DFT results

formula & symmetry & system & functional & remark & result \\
\hline
Zr5Cu3 & P4/mmm & - & r²SCAN & - & a 3.210 angstrom; cell length c 14.59 angstrom; density ρ 7.144 g/cm^3; mean nearest-neighbour distance 2.843 angstrom \\
interface of In0.625Ga0.375As0.5P0.5 with AlAs1−xPx (x = 0.875), (001) orientation, at the in-plane lattice constant of GaAs & - & - & HSE06 with spin–orbit coupling & - & conduction band offset of AlAs0.125P0.875 with respect to In0.625Ga0.375As0.5P0.5 -0.065 eV; valence band offset of In0.625Ga0.375As0.5P0.5 with respect to AlAs0.125P0.875 0.779 eV; theoretical Eg(In0.625Ga0.375As0.5P0.5) 1.150 eV; theoretical Eg(AlAs0.125P0.875) 1.864 eV \\
α-Al2O3 & R-3c & N on O's site next to Y on Al's site & HSE06 & the host may rearrange around N_O–Y_Al(+3) & pairing energy (positive if bound) for (N_O-Y_Al)^{•••} formed from N_O^{•••} + Y_Al^{×} 0.78 eV \\
Y2SiO5 (10-1) (C2/c) on top of CuI (10-10) (P63mc) & - & - & r2SCAN+rVV10 & - & ideal work of separation 0.492 J m⁻²; shortest nearest-neighbor distance across the interface 1.97 angstrom; potential step due to the interface dipole -0.706 eV \\
Bi2Te3 & R3m, No. 160 & hole transport & HSE06 with spin–orbit coupling & - & thermoelectric power at 900 K and a carrier density of 1e+18 cm⁻³ -62 uV/K; thermoelectric power at 900 K and a carrier density of 1e+19 cm⁻³ -17 uV/K; thermoelectric power at 900 K and a carrier density of 1e+20 cm⁻³ 232 uV/K; thermoelectric power at 900 K and a carrier density of 1e+21 cm⁻³ 150 uV/K \\
Be3Cd4Si3O12Te & P-43n, No. 218 & - & r²SCAN & - & electric field gradient Vzz at Cd -1.00 ×10²¹ V/m²; ηQ(Cd) 0.00; electric field gradient Vzz at Be -0.013 ×10²¹ V/m²; ηQ(Be) 0.00; magnitude of CQ(Be) 0.016 MHz; max. NQR freq. (Be) 0.008 MHz \\
BiIn2IrLa & P4/mmm, No. 123 & - & r2SCAN+rVV10 & - & density of states at the Fermi level with spin-orbit coupling 0.87 per eV per atom \\
Ga4AuCa5 & P4/mmm, No. 123 & - & r²SCAN & - & mean Bader effective charge QB of Ca 1.32 e; mean Bader effective charge QB of Au -1.47 e; mean Bader effective charge QB of Ga -1.28 e \\
amorphous Sb31As26Se32Te11 & - & - & r2SCAN+rVV10 & a learned potential made the glass & density ρ 5.28 g/cm^3 \\
Ga5Ru6V & Immm, No. 71 & - & r²SCAN & metallic, and in good metals electrons carry most of the heat & B/G 2.22; P-wave velocity VP 6.04 km/s; transverse acoustic velocity 3.20 km/s; average speed of sound 3.58 km/s; Debye temperature 449 K; minimum lattice thermal conductivity 1.2 W m-1 K-1 \\
ZnCd2Te2Se & Cmc21, No. 36 & self-trapped electron polaron & r2SCAN+rVV10 & no self-trapped carrier was found & EST 0.00 eV \\
AlV2C MAX phase & P63/mmc, No. 194 & T = 600 K & r²SCAN & metallic, and in good metals electrons carry most of the heat; by r2SCAN, their part is 40 W/(m K) at 300 K; the lattice part leaves out scattering by electrons, so may be too high & lattice thermal conductivity along the a axis 42 W m-1 K-1; b-direction phonon thermal conductivity kph 42 W m-1 K-1; lattice thermal conductivity along the c axis 16 W m-1 K-1 \\
MnFr2Cl6 & Fm-3m, No. 225 & - & r2SCAN+U+rVV10 & - & average on-site plus induced spin moment μs per Mn 3 Bohr magnetons \\
MoAl2Te4 & Cmcm, No. 63 & - & r2SCAN+rVV10 & - & ΔEf -0.39 eV atom⁻¹ \\
amorphous Si89Al6B5 oxynitride with 74% N & - & - & r2SCAN with HSE06's shift & a learned potential made the glass & theoretical Tauc optical gap 4.761 eV; RI at 633 nm 1.906 \\
Al4CoFe2 & I4/mmm, No. 139 & tin atom occupying an aluminum lattice site (Sn_Al), substituted fraction x = 1/16 & HSE06 & doubtful: the average over energy may be far from the value at the Fermi level itself, and can even change the other way & near-Fermi-level density of states (DOS, window half-width ≈ 0.4 eV) 0.233 states/eV per atom \\
WZnBa2O6 & Fm-3m, No. 225 & - & r²SCAN & - & shear modulus 61.9 GPa; Young's modulus 162 GPa; Poisson ratio (ν) 0.31; density ρ 7.67 g/cm^3; incompressibility K 143 GPa; Ranganathan–Ostoja-Starzewski anisotropy index 1.1 \\
SnGa5Mg4 & P4/mmm, No. 123 & - & r²SCAN & - & interband imaginary permittivity ε″ at 0.5 eV 172; interband imaginary permittivity ε″ at 0.75 eV 81; interband imaginary permittivity ε″ at 1 eV 45; interband imaginary permittivity ε″ at 1.25 eV 34; interband imaginary permittivity ε″ at 1.5 eV 34; interband imaginary permittivity ε″ at 2 eV 23 \\
La2CuAu3Ge4 & P-4m2 & - & r²SCAN & - & mean Bader effective charge QB of La 1.64 e; mean Bader effective charge QB of Cu -0.11 e; mean Bader effective charge QB of Au -1.00 e; mean Bader effective charge QB of Ge -0.04 e \\
K2TeOF4 & Cmcm, No. 63 & - & GW (G0W0@r2SCAN) & - & theoretical smallest direct gap 8.47 eV; VBM quasiparticle weight Z 0.79; quasiparticle residue at the bottom of the conduction band 0.85; theoretical E_gap with SO coupling 8.35 eV; theoretical lowest direct bandgap including spin-orbit interaction 8.41 eV \\
CaBi2Se4 & R-3m & electrons & r2SCAN with spin–orbit coupling & The undoped crystal's own electrons and holes change the coefficient by 10 μV/K or more up to 10¹⁸ per cm³ at 600 K and up to 10¹⁹ at 900 K, and the second set's often at heavier doping and lower temperature too. Those values hang on the gap, and on giving electrons and holes the same relaxation time. r2SCAN usually makes a gap too narrow. HSE06 gives these bands a gap of 0.58 eV & thermoelectric power at 300 K and a carrier density of 1e+18 cm⁻³ -300 uV/K; thermoelectric power at 300 K and a carrier density of 1e+19 cm⁻³ -131 uV/K; thermoelectric power at 300 K and a carrier density of 1e+20 cm⁻³ -41 uV/K \\
InP (110)/La interface & - & - & r2SCAN with HSE06 band edges & this method failed a lab check: a barrier's change between two contacts on one III–V crystal; this method failed a lab check: a barrier's change between two nitrides or other such compounds on Si or Ge & n-type Schottky barrier 0.21 eV; p-type Schottky barrier 1.13 eV \\
usovite (Al2MgCaBa2F14) & - & (310)-oriented surface, outermost layer 3 F, subsurface 2 F & r²SCAN & - & surface energy per unit area 0.53 J m⁻² \\
IrO2 & P42/mnm, No. 136 & yttrium atom occupying an iridium lattice site (Y_Ir), substituted fraction x = 1/8 & OFR2 & - & near-Fermi-level density of states (DOS, window half-width ≈ 0.4 eV) 0.527 states/eV per atom \\
InCu4Mn & P63mc, No. 186 & - & r²SCAN & metallic, and in good metals electrons carry most of the heat & electronic thermal conductivity at 300 K from the Wiedemann–Franz law (PBEsol) 41 W m-1 K-1; B/G 2.71; P-wave velocity VP 4.70 km/s; transverse acoustic velocity 2.34 km/s; average speed of sound 2.62 km/s; Debye temperature 326 K; minimum lattice thermal conductivity 0.91 W m-1 K-1 \\
MoErO4Cl & C2/m, No. 12 & hydrogen at an interstitial site (H_i) & r2SCAN with HSE06 band edges & - & ZPL position for hole capture by a center of charge 0 2.62 eV; Franck-Condon shift dFC for capture of a hole by a center of charge 0 1.23 eV; mean phonon energy Eph for capture of a hole by the 0 charge state 74 meV; lower limit on the Huang–Rhys factor for hole capture by a center of charge 0 16.6; classical nonradiative hole-trapping barrier (defect charge 0 before capture) 0.39 eV; peak photon energy emitted if hole capture by the 0 charge state is radiative 1.39 eV \\
AlY9Ge3S21 & R3, No. 146 & - & r²SCAN & - & average volume per atom 21.4 A^3/atom \\
Ru3Ho2Ge5 & Ibam, No. 72 & - & r²SCAN & - & 450 nm reflectance 44 %; 550 nm reflectance 45 %; 633 nm reflectance 43 %; 650 nm reflectance 44 % \\
TaRbSBr4 & C2, No. 5 & - & r2SCAN with spin–orbit coupling & - & magnitude of the valence-band spin splitting 28 meV; spin splitting ΔCB 20 meV; conduction-band spin-splitting coefficient α 0.18 eV Å \\
Bi4O4Se3 & Amm2, No. 38 & - & r²SCAN & has imaginary modes & ε_inf 11.1; refr. index 3.33; linear birefringence 0.776; below-bandgap Fresnel reflectance 0.289; electronic polarizability 40.2 Å³ per formula unit; maximum polar LO phonon wavenumber 469 cm⁻¹ \\
Sc8Ge3Te4Se & R-3m, No. 166 & - & r²SCAN & - & unscreened Drude plasma energy 3.09 eV; lowest unscreened intraband plasma energy over electric-field directions 2.70 eV; lowest plasmon excitation energy 16.61 eV; total solar absorptance of an opaque surface 59 %; visible light transmittance of a 10 nm film 38 %; hyperbolic window width 0.00 eV \\
Na (100) (Im-3m) on top of SrNbO3 (010) (Pnma) & - & - & r2SCAN+rVV10 & - & ideal work of separation 0.969 J m⁻²; shortest nearest-neighbor distance across the interface 2.53 angstrom; work function of Na minus that of SrNbO3 0.722 eV \\